crystal  symmetry  theory  result
La2ZrCo9  R-3m  r²SCAN+SOC  magnetic anisotropy energy density 1.41 MJ/m³; magnetic anisotropy energy (MAE) 0.17 meV per magnetic atom; anisotropy field Ba 4.7 T; magnetic hardness parameter κ 1.77; theoretical (BH)_max 113 kJ/m³; spin magnetization 0.75 T
Ti2FeIr2CuIn2  P-4m2  r²SCAN+SOC  magnetic anisotropy energy density 0.98 MJ/m³; magnetic anisotropy energy (MAE) 0.75 meV per magnetic atom
Rb2IrF6  P-3m1  r²SCAN+SOC  magnetic anisotropy energy density -16.5 MJ/m³; magnetic anisotropy energy (MAE) -15 meV per magnetic atom
Ta2V3Fe  R-3m  r²SCAN+SOC  magnetic anisotropy energy density -3.64 MJ/m³; magnetic anisotropy energy (MAE) -2.0 meV per magnetic atom